Computed values

crystal; space group; method; unit cell volume (hexagonal axes) [Å³]; number of atoms in the cell
LaY3Rh4; R-3m; DFT-r2SCAN; 497.0; 24